{"formula": "tetragonal Mn3Si4", "sg": "I4/mmm, #139", "case": "(001)-oriented surface, film 9.2 angstroms in thickness", "xc": "PBEsol+DMFT", "Sommerfeld parameter γ [mJ/(mol K²)]": 22.771}
{"formula": "hexagonal Rh5Ca", "sg": "P6/mmm, #191", "xc": "PBEsol+DMFT", "Sommerfeld parameter γ [mJ/(mol K²)]": 25.194}
{"formula": "rhombohedral V2MoS6", "sg": "R-3, #148", "xc": "PBEsol+DMFT", "Sommerfeld parameter γ [mJ/(mol K²)]": 20.124}
{"formula": "orthorhombic Pt5Co3", "sg": "Pmm2, #25", "case": "same cell size and shape as Co3Ni5", "xc": "PBEsol+DMFT", "Sommerfeld parameter γ [mJ/(mol K²)]": 56.944}
{"formula": "CrCo3", "case": "(0001) film, about 8 Å thick, with Fe for the outermost Co", "xc": "PBEsol+DMFT", "Sommerfeld parameter γ [mJ/(mol K²)]": 42.84}
{"formula": "FeZn2", "sg": "Cmcm", "xc": "PBEsol+DMFT", "Sommerfeld parameter γ [mJ/(mol K²)]": 43.17}
{"formula": "rhombohedral AgPd4", "sg": "R-3m, #166", "case": "+1% uniaxial strain parallel to [11-20]", "xc": "PBEsol+DMFT", "Sommerfeld parameter γ [mJ/(mol K²)]": 21.880}
{"formula": "orthorhombic V2TaGe6", "sg": "C222, #21", "xc": "PBEsol+DMFT", "Sommerfeld parameter γ [mJ/(mol K²)]": 18.351}
{"formula": "tetragonal Pd4Se", "sg": "P-421c, #114", "xc": "PBEsol+DMFT", "Sommerfeld parameter γ [mJ/(mol K²)]": 5.810}
{"formula": "TiMoCo", "sg": "P3m1", "xc": "PBEsol+DMFT", "Sommerfeld parameter γ [mJ/(mol K²)]": 14.313}
{"formula": "MoWAl10", "sg": "P312", "xc": "PBEsol+DMFT", "Sommerfeld parameter γ [mJ/(mol K²)]": 4.88}
{"formula": "ZrTi4Se10", "sg": "P-3m1", "xc": "PBEsol+DMFT", "Sommerfeld parameter γ [mJ/(mol K²)]": 7.18}
{"formula": "corundum-type divanadium trioxide (V2O3)", "case": "+2.4% axial strain along [0001] at fixed cross-section", "xc": "PBEsol+DMFT", "Sommerfeld parameter γ [mJ/(mol K²)]": 82.05}
{"formula": "Ni3PtS4", "sg": "Fmmm", "xc": "PBEsol+DMFT", "Sommerfeld parameter γ [mJ/(mol K²)]": 15.288}
{"formula": "tetragonal Al2Fe2YC", "sg": "P4/mmm, #123", "xc": "PBEsol+DMFT", "Sommerfeld parameter γ [mJ/(mol K²)]": 12.030}
{"formula": "cubic Al2CoFe", "sg": "Fm-3m, #225", "case": "(110)-oriented surface, film 6.0 angstroms in thickness", "xc": "PBEsol+DMFT", "Sommerfeld parameter γ [mJ/(mol K²)]": 38.964}